First-principles data

[rigid-ion Morse (force field)] tetragonal Ca1 Cu2 O2 (space group I4_1/amd) (remark: doubtful: it relaxed to a cell whose proportions differ from the given one's by over 8%): volume of the unit cell (20 atoms) = 228.3 Å³, volume per atom = 11.41 Å³
[DFT (PBEsol)] tetragonal Bi1 Ca2 O1 Sb1 Sr2 (space group I4mm): cell volume V (Z = 2) = 384.8 Å³